| Crystal | Space group | Method | Remark | Result |
|---|---|---|---|---|
| AgMn2O4 | Imma, no. 74 | r²SCAN+U | - | net magnetic moment 7.0 μB per formula unit |
| TiOF | Pca21 | r²SCAN+U | the magnetic order is undecided | net moment 1.00 μB per formula unit |
| Ti3Os4Ge | Im-3m, no. 229 | DFT-PBEsol | - | magnetic moment 0.00 μB/formula unit |
| Sc2In2Zr3N4 | R-3m | DFT-r2SCAN | - | net moment 0.00 μB/formula unit |
| NaBaInSb2 | I-4m2, no. 119 | r²SCAN+rVV10 | - | magnetic moment 0.00 μB per formula unit |
| CoNi4Al5 | Cmmm, no. 65 | DFT-PBEsol | - | net magnetic moment 0.25 μB/formula unit |
| Hf2FeIr9 | P4/mmm | DFT-r2SCAN | - | net moment 2.99 μB/formula unit |
| Rb3Cu8Se6 | C2/m | r²SCAN+rVV10 | - | magnetic moment per formula unit 0.00 μB |
| Tl2Cd3Se4 | C222 | HSEsol | - | magnetic moment per formula unit 0.00 μB |
| KTi2O2N | P-3m1, no. 164 | DFT-r2SCAN | - | net magnetic moment per formula unit 0.00 μB |
| Mg4CoNi2C5 | P-1, no. 2 | r²SCAN+rVV10 | - | net magnetic moment per formula unit 0.00 μB |
| K2CuFeO4 | R-3m, no. 166 | r²SCAN+U | the magnetic order is undecided | total magnetic moment 3.00 μB per formula unit |
| VSn2S2Se4 | C2/m, no. 12 | DFT-PBEsol | another spin order may be lower | magnetic moment per formula unit 1.11 μB |
| Li3Cu3MnO8 | R-3m, no. 166 | DFT-r2SCAN | - | magnetic moment 0.00 μB per formula unit |
| Lu15Co19Ni14 | R3m | DFT-r2SCAN | - | net magnetic moment 24.59 μB per formula unit |
| Y24Cu7RuO48 | P1, no. 1 | r²SCAN+U | the magnetic order is undecided | total spin moment per formula unit 5.00 μB |
| Ac3SnS2 | Pmma, no. 51 | DFT-r2SCAN | - | magnetic moment 0.00 μB per formula unit |
| Pr3AsO6 | Cc | DFT-r2SCAN | 4f moments left out | net magnetic moment per formula unit 0.00 μB |
| CoNi2Ru | Cmmm, no. 65 | DFT-PBEsol | another spin order may be lower | net moment 3.21 μB/formula unit |
| MnSc2HfSe6 | P-1 | r²SCAN+rVV10 | - | net moment 0.00 μB per formula unit |
| hexagonal BaBr2 | P-62m | r²SCAN+rVV10 | - | total spin moment per formula unit 0.00 μB |
| WVSe4 | Cmmm | DFT-PBE | another spin order may be lower | magnetic moment 0.75 μB per formula unit |
| Zn4BeS5 | I-4 | r²SCAN+rVV10 | - | net magnetic moment 0.00 μB/formula unit |
| RhPS | Pmn21, no. 31 | DFT-PBE | - | total magnetic moment 0.00 μB per formula unit |
| CeTeF | P4/nmm | vdW-DF2 | another spin order may be lower | magnetic moment 1.00 μB per formula unit |
| ZnMn2O3 | Cc, no. 9 | DFT-r2SCAN | - | net magnetic moment 0.00 μB per formula unit |
| ScBiFe2O6 | R3 | RPBE | - | net magnetic moment per formula unit 0.00 μB |
| PtNi3 | P2/m, no. 10 | DFT-PBEsol | - | total spin moment 2.09 μB per formula unit |
| Mg2CdTe3 | Cmc21, no. 36 | DFT-r2SCAN | - | magnetic moment 0.00 μB/formula unit |
| Ta3NbW | C2/m, no. 12 | DFT-r2SCAN | - | total spin moment 0.00 μB/formula unit |
| CsUNpO6 | Imma, no. 74 | r²SCAN+U | - | net magnetic moment per formula unit 0.00 μB |
| CaMnCl6 | R-3, no. 148 | DFT (LDA) | another spin order may be lower | magnetic moment 3.00 μB per formula unit |